Crystal	Theory	Double refraction at 1064 nm (if that is longer than the direct-gap wavelength)	Refractive index at 1064 nm (for photon energies below the direct gap)
β-TeI	r2SCAN+rVV10 with independent particles and G0W0's gap, at 1064 nm	0.595	3.61